r²SCAN+U+rVV10 and HSE06 run on VSrBaS4 in No. 11 finished: electronic contribution to the dielectric constant = 5.17, refractive index n = 2.27, birefringence = 0.189, sub-gap reflectivity R = 0.151, electronic contribution to the polarizability = 25.3 Å³ per formula unit, frequency of the highest polar LO mode = 500 cm-1
r²SCAN and r²SCAN+rVV10 run on PbC2O4 in P-1 finished: electronic contribution to the dielectric constant = 3.56, phonon contribution to the static permittivity = 9.05, refractive index n = 1.89, birefringence = 0.210, sub-gap reflectivity R = 0.094, electronic contribution to the polarizability = 9.84 Å³ per formula unit
DFT (r2SCAN) run on ZnCdMg6O8 in No. 123 finished: electronic contribution to the dielectric constant = 3.51, phonon contribution to the static permittivity = 11.0, refractive index n = 1.87, birefringence = 0.008, sub-gap reflectivity R = 0.092, electronic contribution to the polarizability = 17.4 Å³ per formula unit
r²SCAN+rVV10 and HSE06 run on C18H10Ca2CuO14 in No. 2 finished: electronic contribution to the dielectric constant = 2.88, phonon contribution to the static permittivity = 3.57, refractive index n = 1.70, birefringence = 0.274, sub-gap reflectivity R = 0.067, electronic contribution to the polarizability = 41.8 Å³ per formula unit
hybrid DFT (HSE06) run on ZnF2 in Pbcn finished: electronic contribution to the dielectric constant = 2.32, refractive index n = 1.52, birefringence = 0.017, sub-gap reflectivity R = 0.043, electronic contribution to the polarizability = 2.48 Å³ per formula unit [experimental value: ZnF2 (rutile, P42/mnm): refractive index = 1.497 (single crystal)]
r²SCAN+U and HSE06 run on CuCo2P2O8 in No. 2 finished: electronic contribution to the dielectric constant = 3.17, phonon contribution to the static permittivity = 3.63, refractive index n = 1.78, birefringence = 0.109, sub-gap reflectivity R = 0.079, electronic contribution to the polarizability = 14.5 Å³ per formula unit
hybrid DFT (HSE06) run on InAgLa2S5 in No. 36 finished: electronic contribution to the dielectric constant = 7.06, refractive index n = 2.66, birefringence = 0.045, sub-gap reflectivity R = 0.205, electronic contribution to the polarizability = 32.6 Å³ per formula unit
DFT (r2SCAN) run on KMgPO4 in Pna21 finished: electronic contribution to the dielectric constant = 2.27, lowest zone-centre optical mode frequency = -44 cm-1, max. Gamma-point phonon frequency (incl. LO/TO splitting) = 1182 cm-1